According to r2SCAN, ordered TaW0.75Mo0.25 (#47) has an energy above hull (E_hull) of 12 meV per atom, an energy of cohesion of 7.79 eV per atom, a total density of states (TDOS) at EF of 0.78 per eV per atom, a γ_band of 3.66 mJ/(mol K²), a density of 16.98 g cm⁻³ and a SOC-corrected formation energy of -0.122 eV per atom.

According to r2SCAN, Sc3Nb2C4 (scandium niobium carbide) (#12) has an energy above hull (E_hull) of 83 meV per atom, an energy of cohesion of 6.81 eV per atom, a total density of states (TDOS) at EF of 0.38 per eV per atom, a γ_band of 8.01 mJ/(mol K²) and a density of 5.01 g cm⁻³.

According to r2SCAN, LiAu6In (P-6m2) has an energy above hull (E_hull) of 5 meV per atom, an energy of cohesion of 3.31 eV per atom, a total density of states (TDOS) at EF of 0.26 per eV per atom, a γ_band of 4.88 mJ/(mol K²), a density of 15.49 g cm⁻³ and a SOC-corrected formation energy of -0.249 eV per atom.

According to r2SCAN, GdPd2Si (gadolinium palladium silicide) (#62) has an energy above hull (E_hull) of 0.0 meV per atom, an energy of cohesion of 5.18 eV per atom, a total density of states (TDOS) at EF of 0.40 per eV per atom, a γ_band of 3.76 mJ/(mol K²) and a density of 9.28 g cm⁻³.

According to PBEsol+DMFT, TaV2Si6 (tantalum vanadium silicide) (#21) has a Sommerfeld parameter γ of 14.634 mJ/(mol K²).

According to r2SCAN, ordered Hf1.5Zr1.5In (#47) has an energy above hull (E_hull) of 6 meV per atom, an energy of cohesion of 5.36 eV per atom, a total density of states (TDOS) at EF of 0.75 per eV per atom, a γ_band of 7.04 mJ/(mol K²), a density of 9.85 g cm⁻³ and a SOC-corrected formation energy of -0.238 eV per atom.

At the r2SCAN level, Li2PdH2 (lithium palladium hydride) (#139) shows an energy above hull (E_hull) of 0.0 meV per atom, an energy of cohesion of 2.85 eV per atom, a total density of states (TDOS) at EF of 0.07 per eV per atom, a γ_band of 0.80 mJ/(mol K²) and a density of 4.15 g cm⁻³.

According to r2SCAN, intermetallic Zr6ZnAl (#123) has an energy above hull (E_hull) of 11 meV per atom, an energy of cohesion of 5.12 eV per atom, a total density of states (TDOS) at EF of 0.88 per eV per atom, a γ_band of 16.64 mJ/(mol K²) and a density of 6.41 g cm⁻³.

At the r2SCAN level, intermetallic Ti5MoIr4 (#123) shows an energy above hull (E_hull) of 98 meV per atom, an energy of cohesion of 6.54 eV per atom, a total density of states (TDOS) at EF of 0.85 per eV per atom, a γ_band of 20.0 mJ/(mol K²), a density of 12.19 g cm⁻³ and a SOC-corrected formation energy of -0.780 eV per atom.

According to r2SCAN, intermetallic La5RuPb3 (#193) has an energy above hull (E_hull) of 52 meV per atom, an energy of cohesion of 4.50 eV per atom, a total density of states (TDOS) at EF of 0.79 per eV per atom, a γ_band of 16.83 mJ/(mol K²), a density of 8.03 g cm⁻³ and a SOC-corrected formation energy of -0.700 eV per atom.

According to r2SCAN+U, quasi-harmonic to first order, at constant pressure, with the electrons' part, if any, YMoO3 (yttrium molybdenum oxide) (#62) has a r2SCAN+U isobaric heat capacity at 300 K of 100.0 J/(mol K).

According to r2SCAN, Pt2Al has a volume change on formation from the elements of -5.70 %, an energy of formation ΔEf of -262.23 kJ/mol, an energy relative to competing phases of -5.85 kJ/mol, a Young's modulus of 248.000 GPa, a bulk modulus of 226.2 GPa and a shear modulus G of 94.1 GPa.

At the r2SCAN level, CsBeAsO4 (Pna21) shows a S_vib at 50 K of 21.0 J/(mol K), a S_vib at 100 K of 53.2 J/(mol K), a S_vib at 200 K of 107.8 J/(mol K), a S_vib at 298 K of 152.6 J/(mol K), a S_vib at 600 K of 251.3 J/(mol K) and a S_vib at 1000 K of 333.9 J/(mol K).

According to r2SCAN+rVV10, InS3Si (#12) has a S_vib at 50 K of 18.0 J/(mol K), a S_vib at 100 K of 47.0 J/(mol K), a S_vib at 200 K of 100.5 J/(mol K), a S_vib at 298 K of 141.0 J/(mol K), a S_vib at 600 K of 221.5 J/(mol K) and a S_vib at 1000 K of 283.5 J/(mol K).

According to r2SCAN, YNb2B6 (yttrium niobium boride) (#191) has an energy above hull (E_hull) of 47 meV per atom, an energy of cohesion of 6.75 eV per atom, a total density of states (TDOS) at EF of 0.23 per eV per atom, a γ_band of 4.95 mJ/(mol K²) and a density of 6.26 g cm⁻³.

According to r2SCAN, MoCr2MnAl2 (P4mm) has an energy above hull (E_hull) of 96 meV per atom, an energy of cohesion of 3.96 eV per atom, a total density of states (TDOS) at EF of 0.46 per eV per atom, a γ_band of 6.48 mJ/(mol K²) and a density of 6.12 g cm⁻³.